Computed values

Task: estimate the r²SCAN+rVV10 result for Y5PTe4 [I4/mmm, #139].
Answer: resistivity times mean free path along worst axis 103 ×10⁻¹⁶ Ω m²

Task: estimate the r2SCAN result for Zr8CuAl2 [P4/mmm, #123].
Answer: resistivity times mean free path along worst axis 31.4 ×10⁻¹⁶ Ω m²

Q: What does r2SCAN give for LaSc2Zn6 [P6/mmm, #191]?
A: The resistivity times mean free path along worst axis is 20.9 ×10⁻¹⁶ Ω m² and the spin polarisation of current is -2 %.

Task: estimate the r2SCAN result for Y3CuGa2Al3 [P-62m, #189].
Answer: resistivity times mean free path along worst axis 27.3 ×10⁻¹⁶ Ω m²

Task: estimate the r2SCAN result for ScZrCo [Cm, #8].
Answer: resistivity times mean free path along worst axis 49.1 ×10⁻¹⁶ Ω m²

Q: What does r2SCAN give for Ba2Pd6SnB [R-3m]?
A: The resistivity times mean free path along worst axis is 26.4 ×10⁻¹⁶ Ω m².

Task: estimate the r2SCAN result for ScGaAl [Pnma, #62].
Answer: resistivity times mean free path along worst axis 21.8 ×10⁻¹⁶ Ω m²

Q: What does r2SCAN give for La3Zn4Al4 [Immm]?
A: The resistivity times mean free path along worst axis is 39.6 ×10⁻¹⁶ Ω m² and the spin polarisation of current is 9 %.